Simulation summary

crystal	space group	theory	electrons outside the atoms per formula unit
Y2Mg15Zn2	R-3m	DFT (r2SCAN)	14.47
Dy5Tl3	I4/mcm	DFT (r2SCAN)	0.13
Ca5Pd3	I4/mcm	DFT (r2SCAN)	0.06
Ba5AgAu2	I4/mcm	DFT (r2SCAN)	0.04
La3Y2Bi3	P6_3/mcm	r²SCAN+rVV10	0.24
Y12Co6Ge	Im-3	DFT (r2SCAN)	1.46
Sc5Ni2Ge	I4/mcm	DFT (r2SCAN)	0.18
Ca2Cu	C2/m	DFT (r2SCAN)	0.14
Na16Ba6N	Im-3m	DFT (r2SCAN)	3.37
Ca5AgZn2	I4/mcm	DFT (r2SCAN)	0.03
Ca5Rh	C2/m	DFT (r2SCAN)	0.46
Sc5Si2Te	I4/mcm	DFT (r2SCAN)	0.16